- wurtzite ZnTe [P63mc, No. 186]: AMSET without the carriers' screening of phonons (r2SCAN's bands fitted to HSE06's, with spin-orbit coupling) AMSET thermopower at n = 10¹⁹ cm⁻³ and T = 600 K -147 μV/K, Fröhlich scattering rate for electrons in the pristine material at 600 K 46.7 per ps
- Ba3Ca2Ge2N6 [C2/m]: r2SCAN net magnetic moment μ 0.00 μ_B/atom
- La3WO6Cl3 [P63/m, No. 176], temperature: 300 K: r2SCAN median heat-carrier MFP 26 nm, median velocity of the phonons responsible for heat conduction 2.6 km/s, median heat-carrier lifetime 10 ps
- Rh4AgZn5 [P4/mmm]: r2SCAN reflectance at 450 nm 53 %, reflectance at 550 nm 55 %, reflectance at 633 nm 55 %, reflectance at 650 nm 55 %
- La3CSe2 [Fddd, No. 70]: r2SCAN+rVV10 bulk resistivity times mean free path along the axis where the product is largest 41.7 ×10⁻¹⁶ Ω m²
- YRuGa2 [P21/m, No. 11]: r2SCAN formation energy per atom -0.62 eV per atom
- Mo3AsP2 [P-6m2]: mBEEF average volume per atom 14.6 Å^3/atom
- Ca2PbOsO6 [R3, No. 146]: r2SCAN Ca 3d partial density of states at the Fermi level per eV per Ca atom 0.041, Pb 6s partial density of states at the Fermi level per eV per Pb atom 0.059, Pb 6p partial density of states at the Fermi level per eV per Pb atom 0.060, Os 5d partial density of states at the Fermi level per eV per Os atom 1.64, O 2p partial density of states at the Fermi level per eV per O atom 0.30
- Si3N4 glass, palladium on the silicon site, site average: HSE06 (remark: this method missed its lab check in oxides; a learned potential made the glass; only 2 of 6 sites gave a value) unrelaxed charge transition level from E_VBM, +1 → 0 in the +1 geometry 1.53 eV, unrelaxed charge transition level, energy below E_CBM, +1 → 0 in the +1 geometry 2.59 eV
- Pb4SSe2Te [R3m, No. 160]: GFN1-xTB (tight binding) lowest optical phonon frequency at Γ (imaginary shown as negative) 35.49 cm^-1
- RbF(100)/GaAs(100) interface: r2SCAN+rVV10 work of separation W_sep 0.538 J m⁻², shortest interatomic distance across the interface 2.04 Å, interface dipole potential step ΔV -2.66 eV
- OsGa3 [P42/mnm], Ga vacancy, site 4c at 0 0.5 0, in the growth that favours it most: r2SCAN with HSE06 band edges defect formation energy ΔHD,q (q = -3, EF = EV) 4.65 eV
- K2CaPbSb2 [Ibam, No. 72]: r2SCAN+rVV10 number of electrons in occupied 3p states per K atom 6.0, occupied K 3p band center relative to the valence band maximum -15.47 eV, number of electrons in occupied 6s states per Pb atom 1.9, occupied Pb 6s band center relative to the valence band maximum -8.32 eV, number of electrons in occupied 6p states per Pb atom 2.2, number of electrons in occupied 5s states per Sb atom 1.7
- MgCdZn2Te4 [I-42m, No. 121], magnesium-on-zinc antisite, Δμ at the growth limit of lowest defect ΔHf: r2SCAN+rVV10 with HSE06 band edges formation energy ΔEf with the Fermi level at the center of the bandgap -0.02 eV
- CuAlS2(110)/Si(110) interface, lattice match 2: r2SCAN+rVV10 work of separation W_sep 2.02 J m⁻², shortest interatomic distance across the interface 2.25 Å, interface dipole potential step ΔV -0.274 eV
- Ag4Cu(101) surface [P4/nmm, No. 129], 11.3 Å thick: HSE06 mean density of states in a window of roughly ±0.2 eV centred on EF 0.232 states/eV per atom
- ZnInON [Pmc21, No. 26], temperature: 600 K: r2SCAN median heat-carrier MFP 45 nm, median velocity of the phonons responsible for heat conduction 2.5 km/s, median heat-carrier lifetime 15 ps
- NdAuAl [Pnma, No. 62]: r2SCAN density of states at the Fermi level 0.69 per eV per atom
- Y3ONSe2 [C2/m, No. 12]: r2SCAN formation energy per atom -2.58 eV per atom
- Mg2Ti4CN [P-3m1, No. 164]: r2SCAN bulk resistivity times mean free path along the axis where the product is largest 42.3 ×10⁻¹⁶ Ω m²
- Mg6CuAg [I4/mmm, No. 139]: HSE06 calculated band gap 0.00 eV
- SiSe2 [I-42d], As on Si's site: r2SCAN+rVV10 with HSE06 band edges (remark: further charges may be stable) emission bandwidth at 300 K for electron capture by a center of charge 0 0.40 eV
- HfO(CO3) [P-62m, No. 189]: r2SCAN+rVV10 average volume per atom 13.7 Å^3/atom
- Cs2Bi2O5 [P1]: PBEsol distance from cesium to the furthest atom in its first coordination sphere 3.569 Å
- C7H8MnO7 [P3221, No. 154]: r2SCAN+rVV10 Curie-Weiss temperature θCW -96 K
- wurtzite AlSb: r2SCAN + spin-orbit coupling (remark: The undoped crystal's own electrons and holes change the coefficient by 10 μV/K or more up to 10¹⁸ per cm³ at 900 K, and the second set's often at heavier doping and lower temperature too. Those values hang on the gap, and on giving electrons and holes the same relaxation time. r2SCAN usually makes a gap too narrow. HSE06 gives these bands a gap of 1.42 eV) thermoelectric power of the undoped crystal at 900 K with density-of-states scattering 474 μV/K
- RbEu2Br5 [I4/mcm], at 300 K: r2SCAN+rVV10 phonon frequency below which 50% of the heat is carried for a grain size of 100 nm 34 cm^-1, phonon frequency below which 90% of the heat is carried for a grain size of 100 nm 80 cm^-1
- D022 TaNi3: r2SCAN Ta-projected ⟨ωph⟩ 137 cm^-1, Ni-projected ⟨ωph⟩ 204 cm^-1
- Zr3Cu2In3 [P-62m, No. 189]: r2SCAN unscreened intraband plasma energy 2.35 eV, minimum Drude plasma frequency over polarization directions 2.16 eV, lowest plasmon energy ħω_pl 14.20 eV, fraction of incident sunlight absorbed by an opaque specimen 45 %, visible transmittance T_vis at a film thickness of 10 nm 22 %, hyperbolic bandwidth 0.00 eV
- Pd8Au2Ge [C2/m, No. 12]: r2SCAN density of states at the Fermi level 0.60 per eV per atom
- NbAu6Ag [C2/m, No. 12], [001] axis strained uniaxially by -3.6%: WC mean density of states in a window of roughly ±0.2 eV centred on EF 0.465 states/eV per atom
- Na3In2GaO6 [P-31m, No. 162], +2% axial strain along [0001] at fixed cross-section: LMBJ calculated Eg^dir 4.964 eV